{"formula": "BaTa2O6", "sg": "P-31m", "case": "N on O's site", "xc": "r2SCAN with HSE06 band edges", "remark": "further charges may be stable", "(3+/2+) level's depth below the conduction band minimum [eV]": 5.48, "(2+/1+) level relative to the valence band maximum [eV]": 1.52, "(2+/1+) level's depth below the conduction band minimum [eV]": 4.41, "(1+/1−) level relative to the valence band maximum [eV]": 1.78, "(1+/1−) level's depth below the conduction band minimum [eV]": 4.16}
{"formula": "ordered Hg0.25Cd0.75Te", "sg": "P-4m2, #115", "case": "La-on-Hg substitution", "xc": "r2SCAN+rVV10 with HSE06 band edges", "(1+/0) level's depth below the conduction band minimum [eV]": 0.01}
{"formula": "Ba3V2O8", "sg": "R-3m", "case": "Si on V's site", "xc": "r2SCAN with HSE06 band edges", "(1+/0) level's depth below the conduction band minimum [eV]": 4.97, "(0/1−) level relative to the valence band maximum [eV]": 1.45, "(0/1−) level's depth below the conduction band minimum [eV]": 3.94}